Compound & Symmetry & Functional & Result \\
\hline
Co2TaGa & P63/mmc & r2SCAN meta-GGA & magnitude of m$_{s}$(Co) with SOC 1.21 Bohr magnetons \\
Ra2MnNpO6 & Fm-3m & r²SCAN+U & magnitude of m$_{s}$(Mn) with SOC 4.14 Bohr magnetons; magnitude of m$_{s}$(Np) with SOC 1.26 Bohr magnetons; net spin magnetic moment including spin–orbit interaction 5.93 μB per formula unit \\
copper vanadium telluride CuV$_{2}$Te$_{4}$ & Fd-3m & r²SCAN+rVV10 & magnitude of m$_{s}$(V) with SOC 1.96 Bohr magnetons; net spin magnetic moment including spin–orbit interaction 3.59 μB per formula unit \\
potassium lithium uranium sulfide KLi$_{3}$U$_{4}$S$_{12}$ & Im-3 & r2SCAN meta-GGA & magnitude of m$_{s}$(U) with SOC 1.12 Bohr magnetons \\
Ac2CuAlO6 & P4/mmm & r2SCAN meta-GGA & magnitude of m$_{s}$(Cu) with SOC 0.78 Bohr magnetons \\
BaCeI4 & C2/c & r²SCAN+U & magnitude of m$_{s}$(Ce) with SOC 1.38 Bohr magnetons \\
hafnium zirconium cobalt silicide Hf$_{2}$ZrCo$_{4}$Si$_{4}$ & Immm & r2SCAN meta-GGA & magnitude of m$_{s}$(Co) with SOC 0.59 Bohr magnetons; net spin magnetic moment including spin–orbit interaction 1.97 μB per formula unit \\
hafnium titanium antimonide HfTiSb & Pnma & r2SCAN meta-GGA & magnitude of m$_{s}$(Ti) with SOC 0.56 Bohr magnetons \\
NpPu$_{2}$As$_{2}$N$_{2}$ & C2/m & r2SCAN meta-GGA & magnitude of m$_{s}$(Np) with SOC 1.59 Bohr magnetons; magnitude of m$_{s}$(Pu) with SOC 3.98 Bohr magnetons; magnitude of m$_{s}$(As) with SOC 0.17 Bohr magnetons; magnitude of m$_{s}$(N) with SOC 0.16 Bohr magnetons; net spin magnetic moment including spin–orbit interaction 10.58 μB per formula unit \\
Rb$_{2}$Pu(PO$_{4}$)$_{2}$ & P-3 & r²SCAN+U & magnitude of m$_{s}$(Pu) with SOC 3.43 Bohr magnetons; net spin magnetic moment including spin–orbit interaction 3.85 μB per formula unit \\
Yb$_{2}$TeO$_{6}$ & P321 & r2SCAN meta-GGA & magnitude of m$_{s}$(Yb) with SOC 0.86 Bohr magnetons; net spin magnetic moment including spin–orbit interaction 1.83 μB per formula unit \\
CaCmV$_{2}$O$_{6}$ & Pc & r²SCAN+U & absolute local spin moment on curium including SOC 6.21 Bohr magnetons; net spin magnetic moment including spin–orbit interaction 3.83 μB per formula unit \\
lithium calcium manganese iodide Li$_{2}$CaMnI$_{6}$ & R3 & r²SCAN+U+rVV10 & magnitude of m$_{s}$(Mn) with SOC 4.63 Bohr magnetons \\
lead mercury plutonium bromide PbHgPuBr$_{6}$ & P312 & r²SCAN+rVV10 & magnitude of m$_{s}$(Hg) with SOC 0.31 Bohr magnetons; magnitude of m$_{s}$(Pu) with SOC 4.57 Bohr magnetons \\
lanthanum thorium plutonium selenide La$_{2}$ThPuSe$_{4}$ & P2/m & r²SCAN+rVV10 & magnitude of m$_{s}$(Pu) with SOC 4.94 Bohr magnetons \\
CuNpO4 & P21/c & r²SCAN+U & magnitude of m$_{s}$(Cu) with SOC 0.68 Bohr magnetons; magnitude of m$_{s}$(Np) with SOC 0.89 Bohr magnetons \\
nickel plutonium chloride NiPuCl$_{6}$ & C2/m & r²SCAN+U+rVV10 & magnitude of m$_{s}$(Ni) with SOC 1.67 Bohr magnetons; magnitude of m$_{s}$(Pu) with SOC 3.67 Bohr magnetons \\
tantalum rhodium nitride Ta$_{4}$Rh$_{2}$N & Fd-3m & r2SCAN meta-GGA & magnitude of m$_{s}$(Rh) with SOC 0.21 Bohr magnetons; net spin magnetic moment including spin–orbit interaction 1.23 μB per formula unit \\
ytterbium neptunium oxide Yb$_{6}$NpO$_{12}$ & R-3 & r2SCAN meta-GGA & magnitude of m$_{s}$(Yb) with SOC 0.84 Bohr magnetons; magnitude of m$_{s}$(Np) with SOC 0.93 Bohr magnetons; net spin magnetic moment including spin–orbit interaction 4.57 μB per formula unit \\
Hf-Cr-Al compound HfCrAl$_{5}$ & P4/mmm & r2SCAN meta-GGA & magnitude of m$_{s}$(Cr) with SOC 2.62 Bohr magnetons; net spin magnetic moment including spin–orbit interaction 2.68 μB per formula unit \\
La2CuIrO6 & P21/c & r2SCAN meta-GGA & magnitude of m$_{s}$(Cu) with SOC 0.58 Bohr magnetons \\
francium ytterbium cobalt selenide FrYbCoSe$_{3}$ & Cmcm & r²SCAN+rVV10 & magnitude of m$_{s}$(Yb) with SOC 0.51 Bohr magnetons; magnitude of m$_{s}$(Co) with SOC 2.29 Bohr magnetons; net spin magnetic moment including spin–orbit interaction 0.70 μB per formula unit \\
uranium iron arsenide UFeAs$_{2}$ & P4/nmm & r2SCAN meta-GGA & magnitude of m$_{s}$(U) with SOC 2.07 Bohr magnetons; magnitude of m$_{s}$(Fe) with SOC 2.92 Bohr magnetons \\
zirconium titanium antimonide ZrTiSb & P4/nmm & r2SCAN meta-GGA & magnitude of m$_{s}$(Ti) with SOC 0.50 Bohr magnetons \\